First-principles data

1. Ti₀.₇₅Hf₀.₂₅CuSn (#186), random substitutional alloy: DFT (r2SCAN) mixing energy 3.0 meV/atom, interaction parameter 0.048 eV per shared site, net spin moment 0.00 μB/atom, density 8.42 g/cm³, volume above Vegard's law 0.6 %
2. (1 1 1)-oriented cubic CdCu₄Hf surface (#216): DFT (r2SCAN) surface energy 1.80 J/m2
3. ScIn2Te2S2 (Cm): DFT-PBEsol volume 25.9 Å³/atom
4. PbB2O3F2 (P31m): DFT (r2SCAN) volume 10.5 Å³/atom
5. tetragonal Pd₅YCa₄ (#123): DFT (r2SCAN) resistivity times mean free path along worst axis 20.0 ×10⁻¹⁶ Ω m²
6. tetragonal Al₃Zn₅Ca₂ (#115): DFT (r2SCAN) formation energy -0.25 eV/atom
7. monoclinic Sn₅F₁₂ (#14): DFT (r2SCAN) hydrostatic bulk modulus 10.9 GPa
8. rhombohedral Ba₄Se₃S (#166), at 600 K: r²SCAN+rVV10 frequency below which heat is carried (50%) 51 cm-1, frequency below which heat is carried (90%) 90 cm-1
9. LaPtZn2Ga (Imm2): DFT (r2SCAN) reflectance (450 nm) 49 %, reflectance (550 nm) 56 %, reflectance (633 nm) 62 %, reflectance (650 nm) 65 %
10. rhombohedral MnCrTiP₃O₁₂ (#161): r²SCAN+U site moments (Mn) 4.33 μB, site moments (Cr) -2.38 μB
11. YFeScCrN4 (P21/m): DFT (r2SCAN) net magnetic moment 0.00 μB/atom
12. Ga4CO4 (Cmc21): DFT (r2SCAN) highest phonon frequency 829 cm-1, highest longitudinal phonon frequency at gamma 829 cm-1, mean phonon frequency 392 cm-1, Debye temperature of the mean phonon frequency 753 K, widest phonon gap 66 cm-1, zero point energy 73.0 meV/atom
13. monoclinic ZrO₂ (#14), zirconium-site boron: r²SCAN with HSE06 band edges zero phonon line (electron capture at charge 0) 4.16 eV, relaxation energy (electron capture at charge 0) 1.26 eV, mean phonon energy (electron capture at charge 0) 61 meV, lower bound on the Huang Rhys factor (electron capture at charge 0) 20.6, classical barrier to nonradiative capture (electron capture at charge 0) 1.68 eV, emission peak if radiative (electron capture at charge 0) 2.91 eV
14. RhPd5Sn2 (Pbam): DFT (r2SCAN) nearest neighbours (Rh–Sn) 2.77 Å, nearest neighbours (Pd–Pd) 2.80 Å
15. (1 0 0)-oriented monoclinic WRb₂O₄ surface (#12), Rb termination above O, from the bulk band edges: hybrid DFT (HSE06) surface electron affinity -0.47 eV
16. CdI2-type PtO₂, at 300 K: r²SCAN+rVV10 median free path (heat carriers) 360 nm, median speed (heat carriers) 4.0 km/s, median lifetime (heat carriers) 64 ps